{"compound": "chalcopyrite CuGaSe2", "space_group": "I-42d", "method": "r²SCAN+rVV10", "cell volume V (16 atoms) [Å³]": 344.8}
{"compound": "Hf2VMoGa2", "space_group": "P-4m2", "method": "DFT (PBEsol)", "cell volume V [Å³]": 99.76, "number of formula units Z": 1}
{"compound": "Cu4ZrTe4", "space_group": "P-43m", "method": "r²SCAN+rVV10", "cell volume V (9 atoms) [Å³]": 220.9}
{"compound": "L12 AuCu3", "method": "DFT (r2SCAN)", "cell volume V [Å³]": 52.22, "number of formula units Z": 1}
{"compound": "ScAlBi2O6", "space_group": "Cm", "method": "DFT (r2SCAN)", "cell volume V [Å³]": 264.2, "number of atoms in the cell": 20}
{"compound": "H2NbBiO6", "space_group": "R-3", "method": "MACE-MPA-0 (machine-learned potential)", "cell volume V (hexagonal axes) [Å³]": 301.6, "number of atoms in the cell": 30}
{"compound": "RhPt4Al5", "space_group": "P4/mmm", "method": "LAK", "cell volume V (10 atoms) [Å³]": 144.2}
{"compound": "rock-salt SrSe", "method": "DFT (PBE)", "cell volume V [Å³]": 251.3, "number of formula units Z": 4}
{"compound": "BaSrZrTiO6", "space_group": "Pmm2", "method": "DFT (LDA)", "cell volume V [Å³]": 131.1, "number of formula units Z": 1}
{"compound": "Ni3Fe", "space_group": "P4/nmm", "method": "DFT (PBEsol)", "cell volume V (Z = 2) [Å³]": 84.43, "volume per atom [Å³]": 10.55}
{"compound": "Ru2AuAl3", "space_group": "Cmmm", "method": "vdW-DF-C09", "cell volume V [Å³]": 168.2, "number of atoms in the cell": 12, "volume per atom [Å³]": 14.01}
{"compound": "B2Al5As4Sb3", "space_group": "R3m", "method": "DFT (r2SCAN)", "cell volume V (hexagonal axes) [Å³]": 956.6, "number of formula units Z": 3, "volume per atom [Å³]": 22.78}